Calculated properties

Q: What does LDA give for orthorhombic TaRh5 (No. 65) (remark: doubtful: it includes the strain energy of another functional's geometry)?
A: The ΔH_f is -0.38 eV atom⁻¹.

Task: estimate the r2SCAN result for orthorhombic BaCu2Ge3O9·H2O (No. 63).
Answer: saturation magnetization 0.11 T